Simulation summary

When LiSrSb [Pnma] is calculated with derived from AMSET without the carriers' screening of phonons (r²SCAN's bands fitted to HSE06's, with spin-orbit coupling), and from the phonons' Boltzmann equation (r²SCAN+rVV10), the peak figure of merit with holes at 900 K for the lattice scaled from 300 K is 0.472.
We ran r²SCAN+rVV10 on C$_{5}$H$_{6}$LiN$_{3}$O$_{3}$ [P2$_{1}$/c] and found that its highest phonon frequency is 3759 cm-1, its highest longitudinal phonon frequency at gamma is 3759 cm-1, its mean phonon frequency is 1028 cm-1, its Debye temperature of the mean phonon frequency is 1973 K, its widest phonon gap is 1393 cm-1 and its zero point energy is 191.2 meV/atom.
When Co$_{5}$Ga$_{4}$Ge [P4/mmm] is calculated with r²SCAN, the resistivity times mean free path along worst axis is 33.1 ×10⁻¹⁶ Ω m² and the spin polarisation of current is 13 %.
We ran r²SCAN on the 99Ru Mössbauer spectrum of Hf3Ru2Pt [P4/mmm] and found that its isomer shift against Ru metal (Ru) is -0.06 mm/s, its quadrupole coupling (Ru) is 0.16 mm/s, its field gradient Vzz (Ru) is 2.10 ×10²¹ V/m² and its field gradient's asymmetry (Ru) is 0.00.
When RbTlCdI$_{4}$ [P2$_{1}$/m] is calculated with r²SCAN+rVV10, the field gradient Vzz (Rb) is -1.87 ×10²¹ V/m², the field gradient's asymmetry (Rb) is 0.64, the quadrupole coupling size (Rb) is 6.03 MHz, the highest NQR line (Rb) is 3.22 MHz, the field gradient Vzz (Tl) is -4.11 ×10²¹ V/m² and the field gradient's asymmetry (Tl) is 0.74.
We ran GGA-PBEsol on a neutral missing potassium atom (v$_\text{K}$) (site 1 of 2) in K$_{2}$CdPbO$_{4}$ [P2/m] (periodic cell with 32 atoms) and found that its net spin moment of the cell is 1 μB and its largest spin moment on one atom is 0.138 μB.
We ran GGA-PBEsol on K$_{2}$ThSb$_{2}$ [P$\bar{3}$m1] and found that its bulk modulus is 19 GPa.
We ran r²SCAN+U on a neutral missing oxygen atom (v$_\text{O}$) in rock-salt NiO (O-rich growth conditions) and found that its change of net moment is 0.0 μB.